Computed values

Compound & Space group & Case & Theory & Remark & Result \\
\hline
MnGa2AlS6 & C2/c & - & DFT-r2SCAN & - & magnitude of the Ga quadrupole coupling constant 10.0 MHz; Ga NQR frequency ν_NQR (highest line) 5.78 MHz; Vzz(Al) 0.32 ×10²¹ V/m²; aluminum electric field gradient (EFG) asymmetry parameter 0.34; magnitude of the Al quadrupole coupling constant 1.14 MHz; Al NQR frequency ν_NQR (highest line) 0.336 MHz \\
ScPt2Zn & Fmmm & - & optB86b-vdW & - & density of states N(E) averaged over approximately EF ± 0.4 eV 0.316 states/eV per atom \\
CsC4O3SF9 & P21 & - & r2SCAN+rVV10 & - & nearest-neighbour C–F distance 1.33 angstrom; nearest-neighbour O–S distance 1.45 angstrom; nearest-neighbour Cs–O distance 2.99 angstrom \\
NiRh5 & P-6m2 & - & DFT-r2SCAN & - & ρ 11.87 g/cm^3; ⟨dNN⟩ 2.620 angstrom; a-axis lattice constant 2.684 angstrom; unit cell dimension c 12.86 angstrom; Rh-site bond length averaged over the 12 nearest neighbours 2.673 angstrom \\
Ag5Sn & R32 & +2.4% biaxial strain in the (10-10) plane & vdW-DF-cx & - & calculated energy gap 0.0 eV \\
Hf2O3Te & Pcca & ion: O, by: vacancy, directions: 1 & r2SCAN+rVV10 (on a learned potential's structures, which DFT didn't relax again where its forces were small, with any size correction from that potential's own relaxations) & here with no correction for the supercell's size & V_O hopping barrier E_mig for the easiest percolating pathway 0.15 eV \\
Ta3Fe5B2 & P4/mbm & - & DFT-r2SCAN & - & avg. Bader vol. (Ta) 13.1 Å3; avg. Bader vol. (Fe) 11.5 Å3; avg. Bader vol. (B) 8.3 Å3 \\
Ca2Zn(PO4)2 & P-1 & - & DFT-r2SCAN & - & ρ 3.31 g/cm^3; cohesion energy 5.47 eV per atom \\